crystal & symmetry & functional & result \\
\hline
NaLiAu$_2$Te$_2$ & P-3m1, #164 & PET-OMat-S (machine-learned potential) & cell volume (6 atoms) 157.1 Å³ \\
Ni3SeO6 & R3 & PET-OMat-S (machine-learned potential) & unit-cell volume (hexagonal axes, 30 atoms) 301.6 Å³ \\
InNbO3 & R32 & GGA-PBE & unit cell volume (hexagonal axes) 453.7 Å³; number of atoms in the cell 30; volume per atom 15.12 Å³ \\
K3LiP2O7 & C2221 & r2SCAN+rVV10 & cell volume V (Z = 4) 734.2 Å³ \\
chalcopyrite-type zinc tin diphosphide & - & B3LYP & cell volume V 380.5 Å³; number of atoms in the cell 16 \\
Re2PtN & P-6m2 & r²SCAN & volume of the unit cell (Z = 1) 49.56 Å³ \\
Ti$_4$Pt$_4$SnPb$_3$ & P-43m, #215 & MACE-MPA-0 (machine-learned potential) & unit cell volume 251.9 Å³; number of atoms in the cell 12 \\
CsPbCl3 & C2/c & r2SCAN+rVV10 & volume of the conventional unit cell (40 atoms) 1429 Å³; volume per atom 35.73 Å³ \\
Fe$_5$Ni$_3$ & Cmmm, #65 & r²SCAN & unit cell volume (16 atoms) 182.5 Å³; volume per atom 11.41 Å³ \\
La2In2O2Se3S & Pmc21 & HISS & conventional cell volume 424.8 Å³; number of formula units Z 2 \\
NaLiFe2Sn4O12 & C2 & HSE & conventional cell volume 531.6 Å³; number of atoms in the cell 40 \\
Co3AuO6 & P63/mmc & r2SCAN+U & unit cell volume (Z = 2) 228.8 Å³ \\